[r2SCAN+rVV10] CdSnxSi1−xAs2 (x = 0.1) (I-42d, no. 122), random-alloy phase: mean nearest neighbour distances (Sn–As) = 2.58 Å, mean nearest neighbour distances (Si–As) = 2.36 Å
[r2SCAN+rVV10] Pt(Se1−xSx)2 (x = 0.757) (P-3m1, no. 164), random-alloy phase: mean nearest neighbour distances (Pt–Se) = 2.49 Å, mean nearest neighbour distances (Pt–S) = 2.40 Å
[r²SCAN] LiNbxTa1−xO3 (x = 0.625) (R3c, no. 161), random-alloy phase: mean nearest neighbour distances (Nb–O) = 2.00 Å, mean nearest neighbour distances (Ta–O) = 2.00 Å
[r2SCAN+rVV10] GexCr1−xTe (x = 0.633) (R3m, no. 160), random-alloy phase: mean nearest neighbour distances (Ge–Te) = 2.95 Å, mean nearest neighbour distances (Cr–Te) = 2.88 Å
[r²SCAN] MgSiPAs (I-42d, no. 122), random-alloy phase: mean nearest neighbour distances (Mg–P) = 2.55 Å, mean nearest neighbour distances (Mg–As) = 2.61 Å, mean nearest neighbour distances (Si–P) = 2.26 Å, mean nearest neighbour distances (Si–As) = 2.35 Å
[r2SCAN+rVV10] (BixRu1−x)2Te3 (x = 0.625) (R-3m, no. 166), random-alloy phase: mean nearest neighbour distances (Bi–Te) = 3.14 Å, mean nearest neighbour distances (Ru–Te) = 2.72 Å
[r²SCAN] SrScTbS4 (Pnma, no. 62), random-alloy phase: mean nearest neighbour distances (Sc–S) = 2.62 Å, mean nearest neighbour distances (Tb–S) = 2.74 Å
[r²SCAN] (BixLa1−x)2O2Te (x = 0.75) (I4/mmm, no. 139), random-alloy phase: mean nearest neighbour distances (Bi–O) = 2.33 Å, mean nearest neighbour distances (La–O) = 2.42 Å